Calculated properties

ordered W<sub>0.5</sub>Mo<sub>0.5</sub>Pt (P4/mmm, tetragonal)
functional: PBEsol
density of electronic states g(E) within roughly 0.2 eV on either side of the Fermi level: 0.847 states/eV per atom
⟨v<sub>F</sub>⟩: 4.155 10⁵ m/s
Voigt–Reuss–Hill shear modulus: 160.6 GPa
Young's modulus (Voigt–Reuss–Hill average): 411.5 GPa
c<sub>11</sub>: 622.7 GPa
c<sub>12</sub>: 97.37 GPa

Mn<sub>4</sub>Ni<sub>5</sub> (I4/mmm, tetragonal), +3% biaxial strain parallel to (001)
functional: GAM
remark: not the ground state
density of electronic states g(E) within roughly 0.2 eV on either side of the Fermi level: 0.820 states/eV per atom
spin polarisation of the electronic states near the Fermi level: -44.74 %
maximum site-projected spin moment: 3.527 μB